First-principles data

Ba₂ZnH₆ [P-3m1] by GGA-PBEsol -> volume of the unit cell 114.9 Å³, number of atoms in the cell 9
MoPd₄ [R-3m] by SevenNet-0 (machine-learned potential) -> unit cell volume (hexagonal axes) 231.5 Å³, number of atoms in the cell 15
Ba₃Pd₄Ag₂ [C2/m] by r²SCAN -> cell volume V 466.0 Å³, number of atoms in the cell 18
Ba₂SrCaSe₄ [Cmmm] by r²SCAN -> volume of the unit cell 527.3 Å³, number of formula units Z 2, volume per atom 32.95 Å³
Ga7P5Sb2 [R3m] by GFN1-xTB (tight binding) -> unit-cell volume (hexagonal axes, 42 atoms) 1017 Å³, volume per atom 24.21 Å³
strontium aluminum tantalate [C2/m] by GGA-PBEsol -> unit cell volume 235.3 Å³, number of formula units Z 2
K₂Tl₂Se₃S [Fmm2] by r²SCAN -> unit cell volume (32 atoms) 922.8 Å³, volume per atom 28.84 Å³
τ-Ti₃Ni₂₀B₆ by r²SCAN -> unit-cell volume 1134 Å³, number of atoms in the cell 116
Na2PdS2 [Immm] by r2SCAN+D3(BJ) -> conventional cell volume (10 atoms) 191.0 Å³
Y₄In₃Al [P4/mmm] by r²SCAN -> cell volume V 205.6 Å³, number of atoms in the cell 8, volume per atom 25.70 Å³
sederholmite (nickel selenide) by rev-vdW-DF2 -> cell volume (4 atoms) 61.09 Å³, volume per atom 15.27 Å³
L21 MnCu₂Al by HISS -> cell volume 219.4 Å³, number of atoms in the cell 16
CaGaAs [Pnma] by r²SCAN -> unit cell volume 280.4 Å³, number of formula units Z 4, volume per atom 23.37 Å³
CsAg [Fm-3m] by r²SCAN -> unit cell volume 439.1 Å³, number of atoms in the cell 8, volume per atom 54.89 Å³
rock-salt cesium hydride [Fm-3m] by GGA-PBEsol -> volume of the unit cell 245.5 Å³, number of atoms in the cell 8
Mo3ReS8 [Pmm2] by PBE+D3(BJ) -> cell volume 205.4 Å³, number of atoms in the cell 12
Rb₂Mg₂BrCl₅ [P4/mmm] by r2SCAN+rVV10 -> unit cell volume 508.0 Å³, number of formula units Z 2, volume per atom 25.40 Å³
Ti₄Ni₃PtGe₄ [P-43m] by PET-OMAD-S (machine-learned potential) -> unit cell volume (12 atoms) 183.7 Å³, volume per atom 15.31 Å³
WRu2Ni3Al4 [P4mm] by GGA-PBEsol -> volume of the conventional unit cell (10 atoms) 126.2 Å³, volume per atom 12.62 Å³
SrMnGe [P4/mmm] by r²SCAN -> volume of the conventional unit cell (12 atoms) 299.9 Å³
ε-FeSi [P213] by GGA-PBEsol -> conventional cell volume (8 atoms) 86.50 Å³
CoCuAl₁₂ [R-3] by MACE-MPA-0 (machine-learned potential) -> conventional cell volume (hexagonal axes) 639.8 Å³, number of atoms in the cell 42
RhF2 [P21/c] by r²SCAN -> cell volume (6 atoms) 78.78 Å³
CeAg₂Ga [Fm-3m] by PBEsol+D3 -> unit-cell volume 315.1 Å³, number of formula units Z 4
PtCu₂ [P-3m1] by PET-OMat-S (machine-learned potential) -> cell volume V 39.95 Å³, number of formula units Z 1
Sc₄SiSeS₂ [P2/m] by r²SCAN -> cell volume V (8 atoms) 153.0 Å³, volume per atom 19.12 Å³
Al₂GaPAs₂ [Imm2] by GGA-PBEsol -> cell volume V 263.6 Å³, number of atoms in the cell 12, volume per atom 21.97 Å³
Pd₄Ag [R-3m] by r²SCAN -> cell volume V (hexagonal axes, 15 atoms) 229.8 Å³
gray arsenic by GGA-PBE -> cell volume V (hexagonal axes) 136.4 Å³, number of atoms in the cell 6, volume per atom 22.74 Å³
Cd₄Zn₄Se₇Te [Pmm2] by GGA-PBEsol -> cell volume 413.8 Å³, number of formula units Z 1
NiZnCl₆ [R-3] by r²SCAN -> conventional cell volume (hexagonal axes, 24 atoms) 485.6 Å³
CaMo2O7 [P21] by r²SCAN -> unit cell volume 370.4 Å³, number of formula units Z 2